DFT results

According to r²SCAN+rVV10, AsGe2In (I-42d, #122) has a net magnetic moment of 0.00 μB/formula unit.

According to rev-vdW-DF2, 2H-molybdenum ditelluride has a total spin moment of 0.00 μB per formula unit.

According to GGA-PBE, CrPtAu (P4mm) has a total spin moment per formula unit of 0.00 μB.

At the rVV10 level, MnCl2 (P-3m1) (remark: not the ground state) shows a total spin moment of 5.00 μB per formula unit.